monoclinic Nb<sub>2</sub>O<sub>5</sub> (100)/cubic MgAl<sub>2</sub>O<sub>4</sub> (111) heterojunction by r²SCAN+rVV10 with HSE06 band edges -> valence band offset (Nb<sub>2</sub>O<sub>5</sub> relative to MgAl<sub>2</sub>O<sub>4</sub>) -0.40 eV, conduction band offset (Nb<sub>2</sub>O<sub>5</sub> relative to MgAl<sub>2</sub>O<sub>4</sub>) -3.56 eV
cuprite Cu<sub>2</sub>O (111)/hexagonal InGaO<sub>3</sub> (0001) heterojunction by r²SCAN+rVV10 with HSE06 band edges -> valence band offset (Cu<sub>2</sub>O relative to InGaO<sub>3</sub>) 2.79 eV, conduction band offset (Cu<sub>2</sub>O relative to InGaO<sub>3</sub>) 1.45 eV
tetragonal CuAlSe<sub>2</sub> (110)/cubic AlP (110) heterojunction by r²SCAN+rVV10 with HSE06 band edges -> valence band offset (CuAlSe<sub>2</sub> relative to AlP) 0.32 eV
monoclinic SrBi<sub>2</sub>O<sub>4</sub> (100)/SiO<sub>2</sub> (100) [P4<sub>1</sub>2<sub>1</sub>2] heterojunction by r²SCAN+rVV10 with HSE06 band edges -> valence band offset (SrBi<sub>2</sub>O<sub>4</sub> relative to SiO<sub>2</sub>) 2.84 eV, conduction band offset (SrBi<sub>2</sub>O<sub>4</sub> relative to SiO<sub>2</sub>) -1.18 eV
tetragonal ZnSnP<sub>2</sub> (100)/tetragonal Ga<sub>2</sub>AsP (001) [zincblende (100)] heterojunction, fit 4 by r²SCAN+rVV10 (remark: not checked against measurements) -> valence band offset (ZnSnP<sub>2</sub> relative to Ga<sub>2</sub>AsP) -0.10 eV, conduction band offset (ZnSnP<sub>2</sub> relative to Ga<sub>2</sub>AsP) -0.20 eV
P-3m1 La2O3(0001) on P63/m Si3N4(0001) by r²SCAN+rVV10 with HSE06 band edges -> valence band offset (La<sub>2</sub>O<sub>3</sub> relative to Si<sub>3</sub>N<sub>4</sub>) -2.13 eV, conduction band offset (La<sub>2</sub>O<sub>3</sub> relative to Si<sub>3</sub>N<sub>4</sub>) -2.65 eV
Pnma Ca2GeO4(100) on I4/mcm BaTe2(112) by r²SCAN+rVV10 with HSE06 band edges -> valence band offset (Ca<sub>2</sub>GeO<sub>4</sub> relative to BaTe<sub>2</sub>) -4.23 eV, conduction band offset (Ca<sub>2</sub>GeO<sub>4</sub> relative to BaTe<sub>2</sub>) 0.15 eV
cubic CuBr (110)/tetragonal Ga<sub>2</sub>AsP (100) [zincblende (110)] heterojunction by r²SCAN+rVV10 with dielectric-dependent hybrid r²SCAN band edges (remark: not checked against measurements) -> valence band offset (CuBr relative to Ga<sub>2</sub>AsP) -0.68 eV, conduction band offset (CuBr relative to Ga<sub>2</sub>AsP) 0.15 eV
cubic LiI (100)/tetragonal Ba<sub>2</sub>SnO<sub>4</sub> (001) heterojunction, fit 2 by r²SCAN+rVV10 with HSE06 band edges -> valence band offset (LiI relative to Ba<sub>2</sub>SnO<sub>4</sub>) -0.176 eV, conduction band offset (LiI relative to Ba<sub>2</sub>SnO<sub>4</sub>) 0.366 eV
P-3m1 MgI2(0001) on R-3 ZnGeO3(0001) by r²SCAN+rVV10 with HSE06 band edges -> valence band offset (MgI<sub>2</sub> relative to ZnGeO<sub>3</sub>) 0.441 eV, conduction band offset (MgI<sub>2</sub> relative to ZnGeO<sub>3</sub>) 0.116 eV
orthorhombic Rb<sub>2</sub>PtS<sub>2</sub> (001)/triclinic HfZrO<sub>4</sub> (001) [baddeleyite (001)] heterojunction by r²SCAN+rVV10 with HSE06 band edges -> valence band offset (Rb<sub>2</sub>PtS<sub>2</sub> relative to HfZrO<sub>4</sub>) 4.35 eV, conduction band offset (Rb<sub>2</sub>PtS<sub>2</sub> relative to HfZrO<sub>4</sub>) 1.39 eV
Fm-3m BaF2(110) on P3121 Te(10-10), fit 2 by r²SCAN+rVV10 with HSE06 band edges -> valence band offset (BaF<sub>2</sub> relative to Te) -4.07 eV, conduction band offset (BaF<sub>2</sub> relative to Te) 4.35 eV